DFT results

BiZn3Sr3As2H3 (space group R3) by PBEsol+U => unit cell volume (hexagonal axes) 688.7 Å³, number of atoms in the cell 36, volume per atom 19.13 Å³
SrLaGaO4 (strontium lanthanum gallate) (space group I4mm) by MACE-MPA-0 (machine-learned potential) => unit cell volume 190.7 Å³, number of atoms in the cell 14
Tl3TaS4 (space group Pmn21) by GGA-PBE => unit cell volume 556.5 Å³, number of atoms in the cell 16, volume per atom 34.78 Å³
SrSnF6 (space group Immm) by r²SCAN => unit cell volume 336.9 Å³, number of atoms in the cell 16